First-principles data

formula & symmetry & case & functional & remark & result & experiment \\
\hline
ZrAgPb & I4/mmm & - & r²SCAN & - & near-Fermi-level density of states (DOS, window half-width ≈ 0.2 eV) 0.322 states/eV per atom & - \\
IrRhZnGa & F-43m & - & HSE06 & - & K_0 225 GPa & - \\
Ba3Ca4Sr & I4/mmm & - & r²SCAN & - & Sr-site V_zz -1.56 ×10²¹ V/m²; strontium electric field gradient (EFG) asymmetry parameter 0.00; abs(C_Q) for Sr 11.5 MHz; position of the highest-frequency peak in the strontium NQR spectrum 1.92 MHz; calcium electric field gradient (EFG) asymmetry parameter 0.65 & - \\
Fe3Au4 & I4/mmm & - & r²SCAN & - & DOS at E_F with SOC 0.64 per eV per atom & - \\
B2GeO6V & R-3 & - & r2SCAN+U shifted to the HSE06 gap & - & long-wavelength limit of the optical refractive index n_∞ 1.84; high-frequency relative permittivity 3.37; 589 nm refractive index 1.86; double refraction at long wavelengths 0.077; optical anisotropy Δn (589 nm) 0.080; Abbe number (ν_d) 43 & - \\
calcite-type CO3Zn & - & - & SCAN & - & K_0 138 GPa & bulk modulus = 124 GPa \\
HfS2Se2Zr & Cm & ε = +3% along [010], all other strain components zero & HSE06+D3 & - & min. optical phonon freq. at Γ (imag. as negative) 61.04 1/cm & - \\
Fe64Co18B10P8 glass & - & - & r²SCAN & a learned potential made the glass; this method failed its lab check & phonon thermal conductivity at 300 K 0.92 W/m·K & - \\
BaCeN2 & P63/mmc & - & r²SCAN & - & in-plane (ab) hole effective mass 0.98 m₀; hole effective mass along [001] 0.92 m₀ & - \\
ScNbIr2Bi2 & Pmn21 & at 600 K & r²SCAN & - & κ_L along a 4.3 W/m·K; κ_L along b 3.8 W/m·K; LTC along the c-axis 4.3 W/m·K & - \\
(11-20) AlCoCu5 surface & R3m & 3.8 Å thick & PBEsol & - & surface energy 1.84 J m⁻² & - \\
BrFGe & C2/m & - & r2SCAN+rVV10 & - & average distance from the F site to its first coordination shell 1.870 Å & - \\